Within GGA-PBEsol, Cu3Ni [Cmmm, No. 65] is found to have a volume of the conventional unit cell (Z = 2) of 88.36 Å³.

Within PBE+D3(BJ), AlGaNP [P3m1, No. 156] is found to have a cell volume V of 121.9 Å³ and a number of formula units Z of 2.

Within PBE+D3(BJ), Sb16Te3 [R-3m, No. 166] is found to have a unit-cell volume (hexagonal axes) of 1721 Å³, a number of formula units Z of 3 and a volume per atom of 30.19 Å³.

Within PET-MAD-S 1.6+D3(BJ) (machine-learned potential), C2I4O2Pt2 [C2/c, No. 15] is found to have a conventional cell volume (40 atoms) of 1129 Å³.

Within r²SCAN, SrP2N4 [Imm2, No. 44] is found to have a cell volume V (28 atoms) of 350.3 Å³.

Within r²SCAN, Zn2SiO4-V [Imma] is found to have a cell volume of 553.3 Å³ and a number of formula units Z of 8.

BiFrF6 [R-3, No. 148] was studied in SOGGA, where its volume of the unit cell (hexagonal axes, 24 atoms) equals 473.4 Å³ and its volume per atom equals 19.72 Å³.

PdRh5Mg2B2 [P4/mbm, No. 127] was studied in r²SCAN, where its unit cell volume equals 262.4 Å³ and its number of atoms in the cell equals 20.

Y2CrAgC [P4/mmm] was studied in r²SCAN, where its cell volume (Z = 1) equals 98.15 Å³ and its volume per atom equals 19.63 Å³.

Within PET-MAD-S 1.6 (machine-learned potential), Ag2Mg2CS [P4mm] is found to have a volume of the conventional unit cell of 106.7 Å³ and a number of formula units Z of 1.

Within GGA-PBEsol, NbBiK4Cl12 [R-3m, No. 166] is found to have a cell volume (hexagonal axes, Z = 3) of 1603 Å³.

AgAuMg2 [I-4m2, No. 119] was studied in GGA-PBEsol, where its volume of the conventional unit cell (8 atoms) equals 138.7 Å³ and its volume per atom equals 17.33 Å³.

Within MACE-MPA-0 (machine-learned potential), Ba4SnGe3O12 [P1] is found to have a unit cell volume of 363.0 Å³ and a number of atoms in the cell of 20.

spinel Rh2ZnO4 was studied in r²SCAN, where its unit cell volume equals 618.2 Å³ and its number of atoms in the cell equals 56.

Within MACE-MPA-0 (machine-learned potential), W6Ti [Fmmm, No. 69] is found to have a volume of the unit cell (Z = 4) of 449.5 Å³.

Li5Ce3S8 [R-3m] was studied in r²SCAN, where its volume of the unit cell (hexagonal axes, 48 atoms) equals 998.4 Å³.

Within r²SCAN, Ag6AuCu3 [C2, No. 5] is found to have a volume of the unit cell of 314.1 Å³, a number of formula units Z of 2 and a volume per atom of 15.70 Å³.

Within GGA-PBEsol, Al6PtSi2 [P-62m, No. 189] is found to have a cell volume (9 atoms) of 144.8 Å³.

Within r²SCAN+rVV10, BiPtTiO6 [P-3] is found to have a unit-cell volume (18 atoms) of 218.5 Å³.

Within r²SCAN, Ti2ZrAg2S6 [P-31m, No. 162] is found to have a volume of the conventional unit cell of 215.2 Å³ and a number of formula units Z of 1.

Pd2NiTi [F222, No. 22] was studied in GGA-PBEsol (remark: doubtful: it relaxed to a cell whose proportions differ from the given one's by over 8%), where its unit cell volume equals 216.3 Å³, its number of formula units Z equals 4 and its volume per atom equals 13.52 Å³.

Within GGA-PBEsol, UAsSe [P4/nmm, No. 129] is found to have a conventional cell volume (Z = 2) of 125.1 Å³ and a volume per atom of 20.86 Å³.

Within r²SCAN, TlHg5Lu3 [P63/mcm, No. 193] is found to have a conventional cell volume (18 atoms) of 421.4 Å³.

Within GFN1-xTB (tight binding), BAl3As4 [P-4m2, No. 115] is found to have a unit cell volume (8 atoms) of 154.8 Å³.

Within vdW-DF-cx, Ni3Sb [Pm-3m, No. 221] is found to have a cell volume (4 atoms) of 50.97 Å³ and a volume per atom of 12.74 Å³.

cubic spinel In2ZnO4 was studied in r²SCAN, where its volume of the conventional unit cell (56 atoms) equals 711.2 Å³.

Within r²SCAN, Heusler PbPd2Dy is found to have a volume of the unit cell (16 atoms) of 321.7 Å³.

Within rVV10, TiSTe [P-6m2, No. 187] is found to have a volume of the unit cell of 140.7 Å³ and a number of formula units Z of 2.

ZnNiZr [P-62m, No. 189] was studied in GGA-PBE, where its unit cell volume equals 141.7 Å³ and its number of formula units Z equals 3.

B20 CoSi [P213] was studied in GGA-PBE, where its volume of the conventional unit cell equals 86.83 Å³ and its number of atoms in the cell equals 8.

ZrSc2In [P4/mmm, No. 123] was studied in WC, where its cell volume V equals 89.05 Å³ and its number of atoms in the cell equals 4.

Within GGA-PBEsol, InLaFr2I6 [Fm-3m, No. 225] is found to have a cell volume V of 2057 Å³ and a number of formula units Z of 4.